[HSE06 hybrid DFT] non-crystalline ZrO2, Cl_i defect (remark: this method missed its lab check; a learned potential made the glass; only 2 of 6 sites gave a value): standard deviation over sites of the vertical level above valence band (charge -1 to 0) = 0.03 eV